DFT results

Q: What does DFT-HSE06 give for Mo3B4 (Immm)?
A: The volume of the unit cell is 132.5 Å³, the number of formula units Z is 2 and the volume per atom is 9.467 Å³.

Task: estimate the rev-vdW-DF2 result for BrF3 (Cmc21, no. 36) (remark: doubtful).
Answer: volume of the unit cell (Z = 4) 260.3 Å³